DFT results

## AlN (Fm-3m)
WC results
conventional cell volume: 66.93 Å³
number of formula units Z: 4

## La4 Ni1 Pd1 (P4/mcc)
MACE-MPA-0 (machine-learned potential) results
conventional cell volume: 337.0 Å³
number of formula units Z: 2